Simulation summary

orthorhombic As2TaW (Pmm2) by PET-OMAD-S (machine-learned potential) => unit cell volume 65.74 Å³, number of formula units Z 1
tetragonal As3KMg4 (P4/mmm) by r²SCAN => unit cell volume 203.3 Å³, number of atoms in the cell 8, volume per atom 25.42 Å³
monoclinic GaInN6Sc4 (C2/m) by PET-OMat-S (machine-learned potential) => unit cell volume 276.6 Å³, number of atoms in the cell 24, volume per atom 11.53 Å³
trigonal Ga3InTe4 (P3m1) by SevenNet-l3i5+D3(BJ) (machine-learned potential) => unit cell volume 248.7 Å³, number of formula units Z 1
rhombohedral In2SY2 (R-3m) by r2SCAN+D3(BJ) => unit cell volume (hexagonal axes) 391.2 Å³, number of atoms in the cell 15
tetragonal IrRu2W (P4/mmm) by MS2 => unit cell volume (4 atoms) 55.99 Å³
rhombohedral CaO3Po (R3c) by r²SCAN => unit cell volume (hexagonal axes, 30 atoms) 464.4 Å³
tetragonal Au6MgPt (I4/mmm) by r²SCAN => unit cell volume (Z = 2) 273.1 Å³, volume per atom 17.07 Å³
rhombohedral Cu3HfMnZn (R3m) by r²SCAN (remark: not the ground state) => unit cell volume (hexagonal axes, 18 atoms) 252.6 Å³, volume per atom 14.03 Å³
orthorhombic NH4CH2NS2 (Pca21) by r2SCAN+rVV10 => unit cell volume 473.0 Å³, number of formula units Z 4
Li2PbGeSe2S2 (C2) by r²SCAN => unit cell volume 364.8 Å³, number of atoms in the cell 16
tetragonal CuHfN2Rb (P-4m2) by PET-OMAD-S (machine-learned potential) => unit cell volume (Z = 1) 89.83 Å³
Na3Sn (I4/mmm) by r²SCAN => unit cell volume 220.6 Å³, number of formula units Z 2
orthorhombic B4CrZr (Cmmm) by r²SCAN => unit cell volume (Z = 4) 217.2 Å³
AlInGa2P3As (Cm) by GGA-PBEsol => unit cell volume 352.2 Å³, number of formula units Z 2, volume per atom 22.01 Å³
cubic GaMoRu2 (Fm-3m) by GGA-PBE => unit cell volume 230.6 Å³, number of atoms in the cell 16, volume per atom 14.41 Å³
Ti4NbN5 (C2/m) by GGA-PBE => unit cell volume 196.8 Å³, number of formula units Z 2
monoclinic Ca2Cl2O (C2/c) by r²SCAN => unit cell volume (20 atoms) 435.0 Å³
SrZnTe2 (P3m1) by r²SCAN => unit cell volume 136.0 Å³, number of formula units Z 1
hexagonal Hg3Se7Zn4 (P63) by r²SCAN => unit cell volume 711.5 Å³, number of formula units Z 2
Cs4RbInPb8 (R-3m) by r2SCAN+rVV10 => unit cell volume (hexagonal axes, 42 atoms) 1774 Å³
monoclinic Ti4VZn (C2/m) by r²SCAN => unit cell volume 196.0 Å³, number of atoms in the cell 12
Mg2Hg3SeTe4 (R3m) by vdW-DF-cx => unit cell volume (hexagonal axes) 984.8 Å³, number of formula units Z 3
Cd3SeTe2 (P-3m1) by GGA-PBE => unit cell volume (Z = 1) 162.6 Å³